Computed values

[r2SCAN meta-GGA] Zn3ScY [No. 12]: colour CIELAB (L*) = 82, colour CIELAB (a*) = 0.00, colour CIELAB (b*) = 5, colour CIELAB (C*) = 5
[r2SCAN meta-GGA] PtW3Ta4 [No. 47]: colour CIELAB (L*) = 83, colour CIELAB (a*) = 0.00, colour CIELAB (b*) = 7, colour CIELAB (C*) = 7
[r2SCAN meta-GGA] Al6Ni [No. 63]: colour CIELAB (L*) = 91, colour CIELAB (a*) = 1, colour CIELAB (b*) = 2, colour CIELAB (C*) = 3
[r2SCAN meta-GGA] YScMg6 [P4/mmm]: colour CIELAB (L*) = 82, colour CIELAB (a*) = 0.00, colour CIELAB (b*) = 5, colour CIELAB (C*) = 5